Ba$_2$AmOsO$_6$ (Fm-3m, no. 225) by r²SCAN -> plasma energy 0.56 eV, Fermi velocity v$_F$ (rms) 1.72 ×10⁵ m/s, product of resistivity and mean free path 302 ×10⁻¹⁶ Ω m², current spin polarization 100 %
La$_3$BiNTe (P2$_1$/m, no. 11) by r2SCAN+rVV10 -> plasma energy 2.11 eV, Fermi velocity v$_F$ (rms) 3.44 ×10⁵ m/s, product of resistivity and mean free path 40.4 ×10⁻¹⁶ Ω m², minimum plasma frequency 1.78 eV, highest plasma frequency ω$_p$ in any direction 2.41 eV, ρλ product along the best axis 32.1 ×10⁻¹⁶ Ω m²
Ti$_6$BSe$_2$ (P-62m, no. 189) by r²SCAN -> plasma energy 2.22 eV, Fermi velocity v$_F$ (rms) 1.92 ×10⁵ m/s, product of resistivity and mean free path 20.6 ×10⁻¹⁶ Ω m², minimum plasma frequency 1.89 eV, highest plasma frequency ω$_p$ in any direction 2.37 eV, ρλ product along the best axis 18.2 ×10⁻¹⁶ Ω m²
LaPd$_4$B (P6/mmm, no. 191) by r²SCAN -> plasma energy 3.74 eV, Fermi velocity v$_F$ (rms) 5.49 ×10⁵ m/s, product of resistivity and mean free path 20.9 ×10⁻¹⁶ Ω m², minimum plasma frequency 2.33 eV, highest plasma frequency ω$_p$ in any direction 5.58 eV, ρλ product along the best axis 10.3 ×10⁻¹⁶ Ω m²
Hf$_2$ZrCo$_2$Pd$_2$As$_4$ (Pm, no. 6) by r²SCAN -> plasma energy 1.03 eV, Fermi velocity v$_F$ (rms) 1.48 ×10⁵ m/s, product of resistivity and mean free path 79.5 ×10⁻¹⁶ Ω m², minimum plasma frequency 0.58 eV, highest plasma frequency ω$_p$ in any direction 1.31 eV, ρλ product along the best axis 53.8 ×10⁻¹⁶ Ω m²
YPd12Bi3 (P4/mmm) by r²SCAN -> plasma energy 2.83 eV, Fermi velocity v$_F$ (rms) 3.08 ×10⁵ m/s, product of resistivity and mean free path 21.7 ×10⁻¹⁶ Ω m², minimum plasma frequency 1.47 eV, highest plasma frequency ω$_p$ in any direction 3.31 eV, ρλ product along the best axis 16.2 ×10⁻¹⁶ Ω m²
La3Co (P63/mcm) by r²SCAN -> plasma energy 2.57 eV, Fermi velocity v$_F$ (rms) 2.52 ×10⁵ m/s, product of resistivity and mean free path 20.4 ×10⁻¹⁶ Ω m², minimum plasma frequency 2.19 eV, highest plasma frequency ω$_p$ in any direction 3.21 eV, ρλ product along the best axis 13.3 ×10⁻¹⁶ Ω m²
SrMg$_6$Ag$_2$ (P4/mmm, no. 123) by r²SCAN -> plasma energy 6.20 eV, Fermi velocity v$_F$ (rms) 9.18 ×10⁵ m/s, product of resistivity and mean free path 12.1 ×10⁻¹⁶ Ω m², minimum plasma frequency 5.05 eV, highest plasma frequency ω$_p$ in any direction 6.71 eV, ρλ product along the best axis 10.4 ×10⁻¹⁶ Ω m²
TlAgMn$_2$Br$_8$ (P-3, no. 147) by r2SCAN+U+rVV10 -> plasma energy 0.48 eV, Fermi velocity v$_F$ (rms) 1.46 ×10⁵ m/s, product of resistivity and mean free path 354 ×10⁻¹⁶ Ω m², minimum plasma frequency 0.44 eV, highest plasma frequency ω$_p$ in any direction 0.55 eV, ρλ product along the best axis 342 ×10⁻¹⁶ Ω m²
NbVIr$_2$ (P4/mmm, no. 123) by r²SCAN -> plasma energy 4.85 eV, Fermi velocity v$_F$ (rms) 5.00 ×10⁵ m/s, product of resistivity and mean free path 11.6 ×10⁻¹⁶ Ω m², minimum plasma frequency 3.28 eV, highest plasma frequency ω$_p$ in any direction 5.47 eV, ρλ product along the best axis 9.19 ×10⁻¹⁶ Ω m²
Ca$_5$AuSn$_4$ (P4/mmm, no. 123) by r²SCAN -> plasma energy 5.41 eV, Fermi velocity v$_F$ (rms) 9.06 ×10⁵ m/s, product of resistivity and mean free path 16.6 ×10⁻¹⁶ Ω m², minimum plasma frequency 2.19 eV, highest plasma frequency ω$_p$ in any direction 6.44 eV, ρλ product along the best axis 12.0 ×10⁻¹⁶ Ω m²
Sr$_2$Pd$_2$Cu (C2/c, no. 15) by r²SCAN -> plasma energy 3.44 eV, Fermi velocity v$_F$ (rms) 5.81 ×10⁵ m/s, product of resistivity and mean free path 25.2 ×10⁻¹⁶ Ω m², minimum plasma frequency 3.14 eV, highest plasma frequency ω$_p$ in any direction 3.89 eV, ρλ product along the best axis 20.3 ×10⁻¹⁶ Ω m²
Mg$_2$Pd$_5$ (C2/c, no. 15) by r²SCAN -> plasma energy 4.02 eV, Fermi velocity v$_F$ (rms) 5.32 ×10⁵ m/s, product of resistivity and mean free path 17.1 ×10⁻¹⁶ Ω m², minimum plasma frequency 3.69 eV, highest plasma frequency ω$_p$ in any direction 4.20 eV, ρλ product along the best axis 15.6 ×10⁻¹⁶ Ω m²
CrRh4CuIn2 (P4/mmm) by r²SCAN -> plasma energy 2.72 eV, Fermi velocity v$_F$ (rms) 2.90 ×10⁵ m/s, product of resistivity and mean free path 21.7 ×10⁻¹⁶ Ω m², minimum plasma frequency 2.71 eV, highest plasma frequency ω$_p$ in any direction 2.73 eV, ρλ product along the best axis 19.9 ×10⁻¹⁶ Ω m²
CuMgZn$_2$S$_4$ (I-42m, no. 121) by r²SCAN -> plasma energy 2.03 eV, Fermi velocity v$_F$ (rms) 2.13 ×10⁵ m/s, product of resistivity and mean free path 28.1 ×10⁻¹⁶ Ω m², minimum plasma frequency 1.92 eV, highest plasma frequency ω$_p$ in any direction 2.22 eV, ρλ product along the best axis 24.9 ×10⁻¹⁶ Ω m²
Pt4VNb (#47) by r²SCAN -> plasma energy 4.20 eV, Fermi velocity v$_F$ (rms) 4.51 ×10⁵ m/s, product of resistivity and mean free path 14.7 ×10⁻¹⁶ Ω m², minimum plasma frequency 2.66 eV, highest plasma frequency ω$_p$ in any direction 5.52 eV, ρλ product along the best axis 9.26 ×10⁻¹⁶ Ω m²
EuOI (P4/nmm, no. 129) by r2SCAN+rVV10 -> plasma energy 1.08 eV, Fermi velocity v$_F$ (rms) 1.28 ×10⁵ m/s, product of resistivity and mean free path 65.2 ×10⁻¹⁶ Ω m², minimum plasma frequency 0.60 eV, highest plasma frequency ω$_p$ in any direction 1.26 eV, ρλ product along the best axis 50.6 ×10⁻¹⁶ Ω m²
Ca$_2$Zn$_3$Ga$_5$ (P-4m2, no. 115) by r²SCAN -> plasma energy 5.34 eV, Fermi velocity v$_F$ (rms) 8.23 ×10⁵ m/s, product of resistivity and mean free path 15.2 ×10⁻¹⁶ Ω m², minimum plasma frequency 3.78 eV, highest plasma frequency ω$_p$ in any direction 5.97 eV, ρλ product along the best axis 12.7 ×10⁻¹⁶ Ω m²
Ba$_2$Pd$_4$PtBi$_3$ (P-4m2, no. 115) by r2SCAN+rVV10 -> plasma energy 3.90 eV, Fermi velocity v$_F$ (rms) 4.97 ×10⁵ m/s, product of resistivity and mean free path 16.7 ×10⁻¹⁶ Ω m², minimum plasma frequency 2.35 eV, highest plasma frequency ω$_p$ in any direction 4.47 eV, ρλ product along the best axis 12.8 ×10⁻¹⁶ Ω m²
Ca$_4$Pd$_3$Sb$_8$ (P-4m2, no. 115) by r2SCAN+rVV10 -> plasma energy 4.59 eV, Fermi velocity v$_F$ (rms) 6.52 ×10⁵ m/s, product of resistivity and mean free path 17.1 ×10⁻¹⁶ Ω m², minimum plasma frequency 1.60 eV, highest plasma frequency ω$_p$ in any direction 5.51 eV, ρλ product along the best axis 12.2 ×10⁻¹⁶ Ω m²
Ni$_6$AuZn$_2$ (C2/m, no. 12) by r²SCAN -> plasma energy 4.60 eV, Fermi velocity v$_F$ (rms) 3.12 ×10⁵ m/s, product of resistivity and mean free path 10.4 ×10⁻¹⁶ Ω m², minimum plasma frequency 4.13 eV, highest plasma frequency ω$_p$ in any direction 5.17 eV, ρλ product along the best axis 8.42 ×10⁻¹⁶ Ω m²
Er$_5$Ga$_3$ (P6$_3$/mcm, no. 193) by r²SCAN -> plasma energy 1.77 eV, Fermi velocity v$_F$ (rms) 1.76 ×10⁵ m/s, product of resistivity and mean free path 31.9 ×10⁻¹⁶ Ω m², minimum plasma frequency 1.52 eV, highest plasma frequency ω$_p$ in any direction 2.18 eV, ρλ product along the best axis 21.4 ×10⁻¹⁶ Ω m²
Ca$_7$Bi$_3$N$_2$ (I4/mmm, no. 139) by r2SCAN+rVV10 -> plasma energy 2.03 eV, Fermi velocity v$_F$ (rms) 3.84 ×10⁵ m/s, product of resistivity and mean free path 47.0 ×10⁻¹⁶ Ω m², minimum plasma frequency 1.39 eV, highest plasma frequency ω$_p$ in any direction 2.28 eV, ρλ product along the best axis 37.3 ×10⁻¹⁶ Ω m²
BaCaAuSi$_3$ (Fmmm, no. 69) by r²SCAN -> plasma energy 1.73 eV, Fermi velocity v$_F$ (rms) 4.48 ×10⁵ m/s, product of resistivity and mean free path 76.1 ×10⁻¹⁶ Ω m², minimum plasma frequency 1.38 eV, highest plasma frequency ω$_p$ in any direction 1.88 eV, ρλ product along the best axis 61.6 ×10⁻¹⁶ Ω m²
Ti$_6$FeS$_2$ (P-62m, no. 189) by r²SCAN -> plasma energy 3.01 eV, Fermi velocity v$_F$ (rms) 2.75 ×10⁵ m/s, product of resistivity and mean free path 15.8 ×10⁻¹⁶ Ω m², minimum plasma frequency 2.01 eV, highest plasma frequency ω$_p$ in any direction 4.37 eV, ρλ product along the best axis 7.54 ×10⁻¹⁶ Ω m²
Y$_2$CoAgC (P4/mmm, no. 123) by r²SCAN -> plasma energy 3.12 eV, Fermi velocity v$_F$ (rms) 4.02 ×10⁵ m/s, product of resistivity and mean free path 21.5 ×10⁻¹⁶ Ω m², minimum plasma frequency 3.00 eV, highest plasma frequency ω$_p$ in any direction 3.35 eV, ρλ product along the best axis 20.3 ×10⁻¹⁶ Ω m²
Sr$_2$RhCu$_2$ (Immm, no. 71) by r²SCAN -> plasma energy 3.94 eV, Fermi velocity v$_F$ (rms) 5.55 ×10⁵ m/s, product of resistivity and mean free path 18.3 ×10⁻¹⁶ Ω m², minimum plasma frequency 2.68 eV, highest plasma frequency ω$_p$ in any direction 5.28 eV, ρλ product along the best axis 10.7 ×10⁻¹⁶ Ω m²
SrAgAu$_2$Al (I-4m2, no. 119) by r²SCAN -> plasma energy 5.52 eV, Fermi velocity v$_F$ (rms) 9.05 ×10⁵ m/s, product of resistivity and mean free path 15.0 ×10⁻¹⁶ Ω m², minimum plasma frequency 4.66 eV, highest plasma frequency ω$_p$ in any direction 5.90 eV, ρλ product along the best axis 13.0 ×10⁻¹⁶ Ω m²
Th$_8$In (I4/mmm, no. 139) by r²SCAN -> plasma energy 4.30 eV, Fermi velocity v$_F$ (rms) 4.09 ×10⁵ m/s, product of resistivity and mean free path 12.0 ×10⁻¹⁶ Ω m², minimum plasma frequency 4.29 eV, highest plasma frequency ω$_p$ in any direction 4.30 eV, ρλ product along the best axis 11.8 ×10⁻¹⁶ Ω m²
A15 V3Ge (Pm-3n) by r²SCAN -> plasma energy 3.52 eV, Fermi velocity v$_F$ (rms) 2.22 ×10⁵ m/s, product of resistivity and mean free path 9.51 ×10⁻¹⁶ Ω m², current spin polarization -17 %
MnNiRhIn (F-43m) by r²SCAN -> plasma energy 5.69 eV, Fermi velocity v$_F$ (rms) 8.26 ×10⁵ m/s, product of resistivity and mean free path 13.5 ×10⁻¹⁶ Ω m², current spin polarization 84 %
ScRh$_3$Ga$_2$ (Cmmm, no. 65) by r²SCAN -> plasma energy 3.67 eV, Fermi velocity v$_F$ (rms) 4.89 ×10⁵ m/s, product of resistivity and mean free path 20.2 ×10⁻¹⁶ Ω m², minimum plasma frequency 2.99 eV, highest plasma frequency ω$_p$ in any direction 4.31 eV, ρλ product along the best axis 13.5 ×10⁻¹⁶ Ω m²